Calculations on C3Br5AuClN in P2_1/m with rVV10 yield a formation energy of 0.02 eV/atom. With r²SCAN shifted to the HSE06 gap, we obtain for YbIrF7 in P2_1 a refractive index at long wavelengths of 1.85, an electronic permittivity of 3.43, a refractive index at 589 nm of 2.81, a birefringence at long wavelengths of 0.061, a birefringence at 589 nm of 0.560 and an onset of direct absorption at 1 per μm of 2.17 eV. Calculations on the ordered MgS0.5Te0.5(11-20) surface in R3m (slab thickness = 6.4 Å) with PBEsol yield a surface ionization energy of 5.66 eV. With r2SCAN, we obtain for AmS2 in P21/c a states at Fermi level with spin-orbit coupling of 1.04 per eV per atom.